Calculated properties

RuCoSi<sub>4</sub> (R-3m) by DFT-PBE → conventional cell volume (hexagonal axes) 251.9 Å³, number of formula units Z 3